Computed values

Compound, Symmetry, Case, Functional, H binding energy (one added atom) [eV], ΔV_rel(H_i) [Å^3], Δμ_tot of the cell upon incorporation of a single H atom [Bohr magnetons]
CrZr₂VN₄ (chromium zirconium vanadium nitride), Cm, hydrogen in an interstitial position, r²SCAN, -1.83, 3.0, -0.69
Ta4W5Re3C8N4, Imm2, interstitial H, r²SCAN, -1.12, 2.4, 0.00